Hf2TaN3 (space group Immm)
functional: HSE03+SOC
cell volume (Z = 2): 134.3 Å³
volume per atom: 11.19 Å³

O2Si (space group I-4)
functional: Tersoff (force field)
conventional cell volume (Z = 8): 401.7 Å³

Se4Ta3Te2 (space group Cm)
functional: HSE06+D3(BJ)
volume of the unit cell: 390.6 Å³
number of formula units Z: 2
volume per atom: 21.70 Å³

WTiAl10 (space group P312)
functional: DFT-PBE
cell volume: 190.4 Å³
number of atoms in the cell: 12

YIr2Zn3 (space group P6/mmm)
functional: hybrid DFT (HSE06)
unit cell volume (6 atoms): 101.3 Å³

SiGe (space group P-6m2)
functional: GFN1-xTB (tight binding)
unit cell volume (8 atoms): 184.1 Å³

Ag2Pd2RhO6 (space group C2/m)
functional: DFT (r2SCAN)
cell volume: 307.3 Å³
number of formula units Z: 2

lutetium silver selenide (LuAgSe2) (space group P2_12_12_1)
functional: DFT (r2SCAN)
unit cell volume: 383.4 Å³
number of atoms in the cell: 16
volume per atom: 23.96 Å³

AlGaSTe2 (space group Cc)
functional: DFT (r2SCAN)
unit-cell volume: 588.0 Å³
number of formula units Z: 4
volume per atom: 29.40 Å³

rubidium zirconium chloride (Rb2ZrCl6) (space group I4/m)
functional: DFT-PBEsol
unit cell volume: 519.3 Å³
number of atoms in the cell: 18

As2BiCd4K4Sb (space group I4mm)
functional: DFT (r2SCAN)
unit cell volume: 726.6 Å³
number of formula units Z: 2
volume per atom: 30.27 Å³

Zn5In4N6 (space group R-3m)
functional: DFT (r2SCAN)
volume of the conventional unit cell (hexagonal axes): 716.4 Å³
number of formula units Z: 3

intermetallic SrRh2 (space group P6_3/mmc)
functional: MACE-MPA-0 (machine-learned potential)
unit cell volume (12 atoms): 234.6 Å³
volume per atom: 19.55 Å³

B2KNbO6 (space group R-3)
functional: DFT (r2SCAN)
volume of the conventional unit cell (hexagonal axes): 375.9 Å³
number of formula units Z: 3

cesium mercury bromide (CsHg2Br4) (space group P-1)
functional: r2SCAN+rVV10
unit cell volume: 485.7 Å³
number of atoms in the cell: 14

AgFO (space group C2/m)
functional: r2SCAN+D3(BJ)
volume of the conventional unit cell (12 atoms): 169.2 Å³
volume per atom: 14.10 Å³

TiCoNi2Al2 (space group Amm2)
functional: EAM (force field)
remark: doubtful: it relaxed to a cell whose proportions differ from the given one's by over 8%
volume of the conventional unit cell (Z = 2): 163.6 Å³

Ta4ReSi2As (space group I4/mcm)
functional: DFT-PBEsol
unit cell volume (Z = 4): 490.2 Å³

zinc indium gallium oxide (ZnIn2Ga2O7) (space group P6_3mc)
functional: DFT-PBEsol
unit cell volume (Z = 2): 278.9 Å³

B3 BeSe
functional: vdW-DF2
unit-cell volume (Z = 4): 146.1 Å³

zinc titanium nitride (ZnTiN2) (space group P4/nmm)
functional: DFT (r2SCAN)
unit cell volume: 97.76 Å³
number of atoms in the cell: 8

palladium silver oxide (PdAgO2) (space group Pmmm)
functional: BEEF-vdW
unit cell volume (Z = 1): 57.91 Å³
volume per atom: 14.48 Å³

barium zinc oxide (BaZnO2) (space group P4/nmm)
functional: DFT (r2SCAN)
conventional cell volume (Z = 2): 121.1 Å³

AsBiCa4O (space group I4mm)
functional: DFT (r2SCAN)
volume of the unit cell (14 atoms): 347.8 Å³

intermetallic NiCu2Au (space group P2/m)
functional: DFT (LDA)
unit cell volume: 97.91 Å³
number of atoms in the cell: 8

inverse spinel CuFe2O4 (space group Imma)
functional: DFT (r2SCAN)
conventional cell volume (28 atoms): 299.9 Å³

intermetallic Ir4AgGa3 (space group P4/mmm)
functional: DFT (LDA)
cell volume (8 atoms): 111.5 Å³

Li (space group Fm-3m)
functional: DFT-PBE
volume of the conventional unit cell (4 atoms): 81.14 Å³
volume per atom: 20.29 Å³

intermetallic ZrGa12 (space group Fm-3m)
functional: DFT-PBEsol
volume of the unit cell: 1141 Å³
number of formula units Z: 4

Ca2HfN3PSn (space group Pm)
functional: DFT-PBEsol
unit cell volume: 123.3 Å³
number of atoms in the cell: 8

MoSSe (space group Cm)
functional: r2SCAN+rVV10
cell volume: 232.3 Å³
number of formula units Z: 4

Ca2CuFeO3S (space group P4/nmm)
functional: DFT (r2SCAN)
volume of the unit cell: 216.6 Å³
number of atoms in the cell: 16